Simulation summary

post-spinel NaRu₂O₄, 99Ru Mössbauer resonance by DFT (r2SCAN) -> mean isomer shift δ with respect to metallic ruthenium -0.46 mm/s